DFT results

We ran r2SCAN shifted to the HSE06 gap + spin-orbit coupling on monoclinic BiCa₂Cl₈Tl in P2/m and found that its calculated onset above band gap is 0.97 eV, its onset of direct absorption at 10 per μm is 3.73 eV, its direct absorption at 589 nm is 0.00 per μm and its efficiency of an ideal solar cell 0.5 μm thick by direct absorption is 3.2 %. We ran r2SCAN shifted to the HSE06 gap on monoclinic Ag₂S₄TeTl₂ in C2/m and found that its calculated onset above band gap is 0.53 eV, its onset of direct absorption at 10 per μm is 1.90 eV, its direct absorption at 589 nm is 31 per μm and its efficiency of an ideal solar cell 0.5 μm thick by direct absorption is 12.0 %. When Cs2CuNbSe4 in Fddd is calculated with r2SCAN+rVV10 shifted to the HSE06 gap, the calculated onset above band gap is 0.37 eV, the onset of direct absorption at 10 per μm is 3.04 eV, the direct absorption at 589 nm is 0.00 per μm and the efficiency of an ideal solar cell 0.5 μm thick by direct absorption is 4.8 %. When triclinic Ac₂AgO₈Pu in P-1 is calculated with r2SCAN shifted to the HSE06 gap, the calculated onset above band gap is 0.24 eV, the onset of direct absorption at 10 per μm is 2.95 eV, the direct absorption at 589 nm is 0.00 per μm and the efficiency of an ideal solar cell 0.5 μm thick by direct absorption is 11.1 %. We ran r2SCAN shifted to the HSE06 gap on InO₃Rh perovskite and found that its calculated onset above band gap is 0.28 eV, its onset of direct absorption at 10 per μm is 3.00 eV, its direct absorption at 589 nm is 0.00 per μm and its efficiency of an ideal solar cell 0.5 μm thick by direct absorption is 10.9 %. We ran r2SCAN+rVV10 shifted to the HSE06 gap on triclinic C₁₃H₁₃NO₆ in P-1 and found that its calculated onset above band gap is 0.07 eV, its onset of direct absorption at 10 per μm is 3.04 eV, its direct absorption at 589 nm is 0.00 per μm and its efficiency of an ideal solar cell 0.5 μm thick by direct absorption is 4.1 %. We ran r2SCAN+rVV10 shifted to the HSE06 gap on trigonal Bi₂Cs₃K₂Rb in P3m1 and found that its calculated onset above band gap is 0.36 eV, its onset of direct absorption at 10 per μm is 1.63 eV, its direct absorption at 589 nm is 30 per μm and its efficiency of an ideal solar cell 0.5 μm thick by direct absorption is 10.5 %. When trigonal Cr₂O₈PdRb in P-3 is calculated with r2SCAN shifted to the HSE06 gap, the calculated onset above band gap is 0.08 eV and the onset of direct absorption at 10 per μm is 2.09 eV.